Mg2Rh3O8 (magnesium rhodium oxide) in C2/m | DFT (r2SCAN) | atomic volume 11 Å3/atom
BaAc2Pu3Te6 in C2/m | r²SCAN+rVV10 | atomic volume 35 Å3/atom
Mn3Cr2O8 (manganese chromium oxide) in C2/m | r²SCAN+U | atomic volume 10 Å3/atom
BeAg2TiS4 (beryllium silver titanium sulfide) in I-42m | hybrid DFT (HSE06) | atomic volume 20 Å3/atom
Ga7AlSe8 in P3m1 | rVV10 | atomic volume 26 Å3/atom
Nb-Os-Al compound Nb2OsAl3 in P6_3/mmc | DFT (r2SCAN) | atomic volume 16 Å3/atom
Ir2VO7 in Pnma | r²SCAN+rVV10 | atomic volume 11 Å3/atom
LaGaSe2 in Pmn21 | MACE-MPA-0 (machine-learned potential) | atomic volume 25 Å3/atom
Fr2NaUCl6 in Fm-3m | r²SCAN+U | atomic volume 34 Å3/atom
SnIrS3 (tin iridium sulfide) in P2_1/m | r²SCAN+rVV10 | atomic volume 20 Å3/atom
Ni-Rh-Zn compound Ni2RhZn3 in Cmmm | DFT (r2SCAN) | atomic volume 12 Å3/atom
AgInSeTe in I2_12_12_1 | DFT (r2SCAN) | atomic volume 31 Å3/atom
ordered Ge0.4Si0.6 in Imma, (010) biaxial strain, ε = -1% | DFT (r2SCAN) | atomic volume 21 Å3/atom
La-Sc-Ga compound LaScGa3 in Cmcm | DFT (r2SCAN) | atomic volume 22 Å3/atom
Ca-Cu-Au compound Ca4Cu3Au in Pmm2 | DFT (r2SCAN) | atomic volume 24 Å3/atom
PuICl6 in C2/m | r²SCAN+rVV10 | atomic volume 36 Å3/atom